Simulation summary

With r²SCAN, we obtain for rhombohedral Bi₃Pb₃GdLi in R3̄m a density ρ of 10.05 g/cm³, a formation energy with respect to competing phases of 122 meV per atom, an E_coh of 2.87 eV/atom and a density of states at the Fermi level of 0.49 per eV per atom.